First-principles data

crystal, symmetry, method, result
Sc8N7, Fm-3m, PBEsol, cell volume V 715.8 Å³; number of atoms in the cell 60
ZnAl2O4 spinel, Fd-3m, r²SCAN, cell volume V 527.5 Å³; number of formula units Z 8; volume per atom 9.420 Å³
Ba₆Ga₅O, R-3c, r²SCAN, "cell volume V (hexagonal axes, Z = 6) 2238 Å³; volume per atom 31.09 Å³"
Rb₂AsP₂, Fmmm, r²SCAN, cell volume V (Z = 8) 1334 Å³; volume per atom 33.35 Å³
BiCoO₂F₂, C2/c, PBE+U, cell volume V 323.0 Å³; number of formula units Z 4
VAl12, Im-3, r²SCAN, cell volume V (Z = 2) 425.8 Å³; volume per atom 16.38 Å³
AuOBr, P2₁/c, r2SCAN+D4, cell volume V 247.0 Å³; number of formula units Z 4
Au₂InAlTe₄, I-42m, PBEsol, cell volume V 496.9 Å³; number of formula units Z 2; volume per atom 31.06 Å³
VRe, Pm-3m, PBEsol, cell volume V (Z = 1) 27.14 Å³; volume per atom 13.57 Å³
BaAl₂TiO₆, I-42m, RPBE, cell volume V 227.3 Å³; number of formula units Z 2
NiCuCl6, R-3, r²SCAN, cell volume V (hexagonal axes) 475.6 Å³; number of formula units Z 3
SiS₂, P4₁2₁2, PBEsol, cell volume V 257.3 Å³; number of formula units Z 4; volume per atom 21.44 Å³